Computed values

Calculations on Au3PtTi8 (P4/mmm, tetragonal) with r²SCAN yield an interband part of Im ε(ω) at a photon energy of 3 eV of 11 and an interband part of Im ε(ω) at a photon energy of 5 eV of 8.6.

With r²SCAN, we obtain for BiIn2Pd8 (P4/mmm, tetragonal) an interband part of Im ε(ω) at a photon energy of 3 eV of 9.9 and an interband part of Im ε(ω) at a photon energy of 5 eV of 5.4.

With r²SCAN, we obtain for Ni2PdPt (P4/mmm, tetragonal) an interband part of Im ε(ω) at a photon energy of 3 eV of 11 and an interband part of Im ε(ω) at a photon energy of 5 eV of 5.2.

With r²SCAN, we obtain for Ba2Sr2Ga3 (C2/m) an interband part of Im ε(ω) at a photon energy of 0.5 eV of 45, an interband part of Im ε(ω) at a photon energy of 0.75 eV of 36, an interband part of Im ε(ω) at a photon energy of 1 eV of 27, an interband part of Im ε(ω) at a photon energy of 1.25 eV of 22, an interband part of Im ε(ω) at a photon energy of 1.5 eV of 19 and an interband part of Im ε(ω) at a photon energy of 2 eV of 12.

Calculations on YRhPtSi2 (I-4m2) with r²SCAN yield an interband part of Im ε(ω) at a photon energy of 0.5 eV of 50, an interband part of Im ε(ω) at a photon energy of 0.75 eV of 36, an interband part of Im ε(ω) at a photon energy of 1 eV of 28, an interband part of Im ε(ω) at a photon energy of 1.25 eV of 29, an interband part of Im ε(ω) at a photon energy of 1.5 eV of 25 and an interband part of Im ε(ω) at a photon energy of 2 eV of 15.

With r²SCAN, we obtain for Y4AsS2 (C2/m) an interband part of Im ε(ω) at a photon energy of 3 eV of 7.3 and an interband part of Im ε(ω) at a photon energy of 5 eV of 5.2.

Calculations on Zr2IrSi (Amm2) with r²SCAN yield an interband part of Im ε(ω) at a photon energy of 3 eV of 15 and an interband part of Im ε(ω) at a photon energy of 5 eV of 11.

With r²SCAN, we obtain for In2Pt5Rh (Pbam, orthorhombic) an interband part of Im ε(ω) at a photon energy of 3 eV of 14 and an interband part of Im ε(ω) at a photon energy of 5 eV of 6.5.

With r²SCAN, we obtain for FePt2Zr (I4/mmm, tetragonal) an interband part of Im ε(ω) at a photon energy of 0.5 eV of 7.5, an interband part of Im ε(ω) at a photon energy of 0.75 eV of 13, an interband part of Im ε(ω) at a photon energy of 1 eV of 17, an interband part of Im ε(ω) at a photon energy of 1.25 eV of 19, an interband part of Im ε(ω) at a photon energy of 1.5 eV of 28 and an interband part of Im ε(ω) at a photon energy of 2 eV of 28.

With r²SCAN, we obtain for Ga2Ir4NiZn (P4/mmm, tetragonal) an interband part of Im ε(ω) at a photon energy of 0.5 eV of 24, an interband part of Im ε(ω) at a photon energy of 0.75 eV of 20, an interband part of Im ε(ω) at a photon energy of 1 eV of 28, an interband part of Im ε(ω) at a photon energy of 1.25 eV of 34, an interband part of Im ε(ω) at a photon energy of 1.5 eV of 26 and an interband part of Im ε(ω) at a photon energy of 2 eV of 23.

Calculations on Ta2Rh9Cu (P4/mmm) with r²SCAN yield an interband part of Im ε(ω) at a photon energy of 3 eV of 25 and an interband part of Im ε(ω) at a photon energy of 5 eV of 8.1.

With r²SCAN, we obtain for BaCu4F12 (Im-3m) an interband part of Im ε(ω) at a photon energy of 0.5 eV of 0.64, an interband part of Im ε(ω) at a photon energy of 0.75 eV of 0.31, an interband part of Im ε(ω) at a photon energy of 1 eV of 0.19, an interband part of Im ε(ω) at a photon energy of 1.25 eV of 1.3, an interband part of Im ε(ω) at a photon energy of 1.5 eV of 4.7 and an interband part of Im ε(ω) at a photon energy of 2 eV of 2.3.

With r²SCAN, we obtain for AgAu6Mg5 (Immm, orthorhombic) an interband part of Im ε(ω) at a photon energy of 0.5 eV of 74, an interband part of Im ε(ω) at a photon energy of 0.75 eV of 29, an interband part of Im ε(ω) at a photon energy of 1 eV of 24, an interband part of Im ε(ω) at a photon energy of 1.25 eV of 24, an interband part of Im ε(ω) at a photon energy of 1.5 eV of 25 and an interband part of Im ε(ω) at a photon energy of 2 eV of 13.

With r²SCAN, we obtain for Au5InZn4 (P4/mmm, tetragonal) an interband part of Im ε(ω) at a photon energy of 0.5 eV of 100, an interband part of Im ε(ω) at a photon energy of 0.75 eV of 38, an interband part of Im ε(ω) at a photon energy of 1 eV of 21, an interband part of Im ε(ω) at a photon energy of 1.25 eV of 20, an interband part of Im ε(ω) at a photon energy of 1.5 eV of 24 and an interband part of Im ε(ω) at a photon energy of 2 eV of 20.

Calculations on AgMg4Pt3 (R-3m, rhombohedral) with r²SCAN yield an interband part of Im ε(ω) at a photon energy of 0.5 eV of 100, an interband part of Im ε(ω) at a photon energy of 0.75 eV of 76, an interband part of Im ε(ω) at a photon energy of 1 eV of 28, an interband part of Im ε(ω) at a photon energy of 1.25 eV of 15, an interband part of Im ε(ω) at a photon energy of 1.5 eV of 11 and an interband part of Im ε(ω) at a photon energy of 2 eV of 13.

Calculations on LaRu2As2 (I4/mmm) with r²SCAN yield an interband part of Im ε(ω) at a photon energy of 3 eV of 9.2 and an interband part of Im ε(ω) at a photon energy of 5 eV of 9.8.